Computed values

1. C₁₅H₂₃AlSi (space group P-1): r2SCAN+rVV10 electron effective mass at 8° from [110] 1.9 m0, electron effective mass at 8° from [1−10] 8.9 m0, effective mass of electrons at an angle of 6° to the normal of the ab plane 35 m0
2. Sc3Hf3FeBi2 (space group P-62m): r2SCAN+SOC Sc orbital moment for magnetization along the c axis -0.003 Bohr magnetons
3. Pb₄SnS₅ (space group R-3m): vdW-DF2 (remark: doubtful: it includes the strain energy of another functional's geometry) E_form -0.74 eV/atom
4. Er₆C₃Te₂ (space group P-3m1): r2SCAN meta-GGA (remark: 4f moments left out; the magnetic order is undecided) magnetic moment 0.00 μB per atom
5. Ni₆SnSe₂ (space group I4mm): r2SCAN meta-GGA d ln μ/d ln V of the magnetic moment μ 9.77, incompressibility K 129 GPa
6. LiAlW₂N₄ (space group Pnnm), (100) surface: r2SCAN meta-GGA work function φ 3.37 eV
7. ZnInGaO₄ (space group R3m), Asᵢ: HSE06 hybrid DFT (3+/+) transition level above the valence band 2.41 eV, (3+/+) transition level below the conduction band 0.62 eV, (+/0) donor level above the valence band 3.00 eV, (+/0) donor level below the conduction band 0.03 eV
8. V2FeIr (space group Ama2): r2SCAN meta-GGA cell volume per atom 13.2 Å³ per atom
9. rutile GeO2 (space group P42/mnm), F on O's site next to a vacancy of Ge: HSE06 hybrid DFT (remark: F_O–v_Ge(+2) can rearrange into a lower defect; the host may rearrange around F_O–v_Ge(+2); a lower state of F_O–v_Ge(+2) may be missing; F_O–v_Ge can rearrange into a lower defect) magnetic moment (q = +2) 1 Bohr magnetons
10. CmAlH6 (space group R-3m): r2SCAN meta-GGA m_e* (DOS) 0.56 m0, N_C (300 K) 1e+19 cm^-3, energy distance to the next-lowest conduction band with the same spin orientation 0.47 eV, effective mass of a hole (m*_h) 0.91 m0, hole DOS effective mass 4.6 m0, valence band effective density of states N_v at room temperature 2.4e+20 cm^-3
11. InRuF₆ (space group R-3): r2SCAN meta-GGA electric field gradient V_zz at In -1.08 ×10²¹ V/m², EFG asymmetry parameter η at the In site 0.00, In quadrupolar coupling magnitude 20.1 MHz, In NQR frequency ν_NQR (highest line) 3.35 MHz, electric field gradient V_zz at Ru 20.6 ×10²¹ V/m², EFG asymmetry parameter η at the Ru site 0.00
12. sinoite (Si₂N₂O), F_O-Hᵢ: HSE06 hybrid DFT binding energy (positive means attraction) for (F_O–Hᵢ)²⁺ formed from F_O⁺ + Hᵢ⁺ -0.91 eV, binding energy (positive means attraction) for (F_O–Hᵢ)²⁻ formed from F_O⁻ + Hᵢ⁻ 0.19 eV
13. In7Te10 (space group R32), holes: r2SCAN+SOC (remark: The undoped crystal's own electrons and holes change the coefficient by 10 μV/K or more up to 10¹⁸ per cm³ at 900 K, and the second set's often at heavier doping and lower temperature too. Those values hang on the gap, and on giving electrons and holes the same relaxation time. r2SCAN usually makes a gap too narrow. In the DFT code and without spin-orbit coupling, HSE06 gives these bands a gap of 1.72 eV) absolute Seebeck coefficient S(T = 900 K) at doping level N = 1e+18 cm⁻³ 604 μV/K, absolute Seebeck coefficient S(T = 900 K) at doping level N = 1e+19 cm⁻³ 472 μV/K, absolute Seebeck coefficient S(T = 900 K) at doping level N = 1e+20 cm⁻³ 273 μV/K, absolute Seebeck coefficient S(T = 900 K) at doping level N = 1e+21 cm⁻³ 66 μV/K
14. SrZnCl₄ (space group I4₁/a): r2SCAN+rVV10 average net Bader charge per Sr atom 1.65 e, average net Bader charge per Zn atom 1.21 e, average net Bader charge per Cl atom -0.72 e
15. defect chalcopyrite CdIn2Te4 (space group I-4), on the r2SCAN+rVV10 structure: LC-ωPBE calculated bandgap 5.92 eV [experiment: band gap 1.15 eV (indirect)]
16. Eu₂MgNpO₆ (space group C2/m): r2SCAN+U Fermi-level density of states 1.00 per eV per atom